First-principles data

crystal & symmetry & functional & result \\
\hline
orthorhombic Pd$_3$S(110)/tetragonal InGaSb$_2$(112) [zincblende (110)] & - & r²SCAN+rVV10 & closest atomic contact across the interface 2.44 angstrom; interfacial dipole shift 0.42 eV \\
MoSTe & No. 160 & r²SCAN+rVV10 shifted to the HSE06 gap & refractive index n (λ → ∞) 3.79; electronic dielectric constant 14.4; real part of the complex refractive index at 589 nm 4.83; long-wavelength Δn 0.830; birefringence at 589 nm 1.433; absorption threshold for vertical transitions at α = 1 μm⁻¹ 1.80 eV \\